Simulation summary

EAM (force field) gives orthorhombic Al2CuNi (Imm2) (remark: doubtful: it relaxed to a cell whose proportions differ from the given one's by over 8%) a K0 of 73 GPa.
r2SCAN predicts that MgZr3 (P4/mmm) has a K0 of 75 GPa.
r2SCAN predicts that monoclinic VTiNaS4 (Cm) has a K0 of 43 GPa.
r2SCAN gives HfMo2 (Fd-3m) a K0 of 205 GPa.
r2SCAN gives orthorhombic LaTiO3 (Pnma) a K0 of 170 GPa.
r2SCAN predicts that SrAg4In8 (I4/mmm) has a K0 of 58 GPa.
r2SCAN gives tetragonal AgScS2 (P-421m) a K0 of 76 GPa.
r2SCAN predicts that tetragonal Ga4Mg8Ca (I4/mmm) has a K0 of 47 GPa.
r2SCAN predicts that tetragonal In4Ti5 (I4/mmm) has a K0 of 97 GPa.
r2SCAN gives Mg4Pt2Zn (R-3m) a K0 of 86 GPa.
r2SCAN gives monoclinic Nb3CuO8 (P21/c) a K0 of 141 GPa.
r2SCAN predicts that Co2RhSi2 (P4/mbm) has a K0 of 238 GPa.
r2SCAN predicts that cubic SnHf3 (Pm-3m) has a K0 of 118 GPa.
r2SCAN gives trigonal MnBaTeO6 (P312) a K0 of 104 GPa.
PET-OMat-S (machine-learned potential) gives rhombohedral AgPdPt2Mg4 (R-3m) a K0 of 96 GPa.
r2SCAN gives hexagonal TlV3O12Se2 (P63) a K0 of 34 GPa.
r2SCAN gives Zr6C3O2N (C2/m) a K0 of 222 GPa.
r2SCAN gives tetragonal MnMgKAs2 (I-4m2) a K0 of 25 GPa.
r²SCAN+U gives orthorhombic CrRb2F5 (Pnma) a K0 of 39 GPa.
r2SCAN gives triclinic AgCuPtPdNa2 (P-1) a K0 of 84 GPa.
r2SCAN gives orthorhombic NiVAs (Pnma) a K0 of 153 GPa.
r2SCAN predicts that La2RhPt (P21/m) has a K0 of 84 GPa.
r²SCAN+U predicts that monoclinic VTi2Ba3O9 (C2/m) has a K0 of 155 GPa.
r²SCAN+rVV10 predicts that ScBr2Cl (C2/m) has a K0 of 15 GPa.
r²SCAN+U gives monoclinic V5Ba5O14 (C2/m) a K0 of 98 GPa.
r2SCAN gives tetragonal Cu5NiMg2 (P4/mmm) a K0 of 118 GPa.
r2SCAN gives triclinic Ca4Li2Si4O13 (P-1) a K0 of 86 GPa.
r2SCAN gives monoclinic CsLiSO3·2H2O (Cm) a K0 of 27 GPa.
GAM predicts that orthorhombic scandium(III) phosphate (Cmcm) has a K0 of 92 GPa.
PBEsol predicts that monoclinic In3ScLa2Te6 (Cm) has a K0 of 31 GPa.
PBEsol gives TiRh5 (Cmmm) a K0 of 269 GPa.
r2SCAN gives Ti6InBi (Pm-3) a K0 of 108 GPa.